Calculated properties

[MACE-MPA-0 (machine-learned potential)] orthorhombic Na2InGaSe4 [Amm2]: mean atomic volume = 29.5 Å³/atom
[r²SCAN] orthorhombic V12IrGe3 [Pmmm]: modulus of elasticity in shear = 92.7 GPa, Young's modulus (Y) = 242 GPa, Poisson's ratio = 0.31, density = 7.97 g/cc, inverse volume compressibility = 211 GPa, universal anisotropy index A^U = 0.11
[HSE06+SOC] TlNbOBr4 [C2], holes: (S²σ/τ)_max at T = 600 K subject to abs(S) ≥ 100 μV/K = 15 ×10¹⁰ W/(m K² s)
[r2SCAN+rVV10] InSn2Te3 [Immm] (remark: metallic, and in good metals electrons carry most of the heat): B/G ratio = 2.14, v_l = 3.38 km/s, shear wave velocity = 1.81 km/s, v_m = 2.03 km/s, Debye characteristic temperature = 192 K, minimum lattice thermal conductivity = 0.40 W/m·K
[r2SCAN+SOC] K2Cu2ThS4 [C2/m] (remark: The undoped crystal's own electrons and holes change the coefficient by 10 μV/K or more up to 10¹⁸ per cm³ at 900 K, and the second set's often at heavier doping and lower temperature too. Those values hang on the gap, and on giving electrons and holes the same relaxation time. r2SCAN usually makes a gap too narrow. HSE06 gives these bands a gap of 1.95 eV): σ/τ (undoped, best-conducting axis, 600 K) = 8.2e-05 ×10¹⁸ per Ω m s, σ/τ (undoped, best-conducting axis, 900 K) = 0.0081 ×10¹⁸ per Ω m s, undoped conductivity-to-relaxation-time ratio in the second most conductive principal direction at 600 K = 3.6e-05 ×10¹⁸ per Ω m s, undoped conductivity-to-relaxation-time ratio in the second most conductive principal direction at 900 K = 0.0035 ×10¹⁸ per Ω m s, lowest principal conductivity over scattering time at 600 K without doping = 4e-06 ×10¹⁸ per Ω m s, lowest principal conductivity over scattering time at 900 K without doping = 0.00029 ×10¹⁸ per Ω m s
[HSE] full-Heusler Rh2NiSn, (110) facet, film 6.5 angstroms in thickness (remark: doubtful): E_vac − E_F = 4.36 eV
[r²SCAN] Na3TcF8 [Pm-3m]: distance to the convex hull = 19 meV atom⁻¹, cohesive energy of the solid = 4.04 eV atom⁻¹, density = 3.75 g/cc
[r²SCAN] orthorhombic Ta2Nb3Fe [Cmmm]: enthalpy of formation = 0.04 eV atom⁻¹